Fe$_{2}$O$_{6}$W (Pnnm) was studied in r²SCAN+U, where its largest local spin moment inside an integration sphere equals 3.92 μ_B and its energy change from the most favourable altermagnetic order to the most favourable competing order equals -12 meV per magnetic atom.
Cs$_{2}$O$_{9}$V$_{4}$ (P4$_{2}$/m) was studied in r²SCAN+U, where its largest local spin moment inside an integration sphere equals 0.68 μ_B and its energy change from the most favourable altermagnetic order to the most favourable competing order equals -2.4 meV per magnetic atom.
K2NaUSe4 (P2/m) was studied in r²SCAN+rVV10, where its largest local spin moment inside an integration sphere equals 1.33 μ_B.
Within r²SCAN+U, CdO$_{6}$PuSr$_{2}$ (P2$_{1}$/c) is found to have a largest local spin moment inside an integration sphere of 2.13 μ_B and an energy change from the most favourable altermagnetic order to the most favourable competing order of -1.0 meV per magnetic atom.
Ba2CoSi2O7 (P-421m) was studied in r²SCAN+U, where its largest local spin moment inside an integration sphere equals 2.54 μ_B, its avg. spin splitting (VBM − 1 eV to VBM) equals 0.000 eV, its average spin splitting within 1 eV above the conduction band minimum equals 0.00 eV and its energy change from the most favourable altermagnetic order to the most favourable competing order equals 0.2 meV per magnetic atom.
Within r²SCAN+U, Cu6IrO8Cl (Fm-3m) is found to have a largest local spin moment inside an integration sphere of 0.65 μ_B and an energy change from the most favourable altermagnetic order to the most favourable competing order of -0.7 meV per magnetic atom.
Within r²SCAN+U, CsF$_{7}$Np$_{2}$ (Amm2) is found to have a largest local spin moment inside an integration sphere of 3.45 μ_B and an energy change from the most favourable altermagnetic order to the most favourable competing order of -0.8 meV per magnetic atom.
Al$_{12}$FeV (Amm2) was studied in r²SCAN, where its largest local spin moment inside an integration sphere equals 0.34 μ_B.